When CsAgF5 in Immm is calculated with DFT (r2SCAN), the effective hole mass parallel to a is 0.043 m0, the hole effective mass along c is 20 m0 and the b-axis hole mass mh,b is 36 m0.
When glaserite-type K3O8V2Y is calculated with DFT (r2SCAN), the mh (∥ ab) is 3.2 m0 and the hole effective mass along c is 3.6 m0.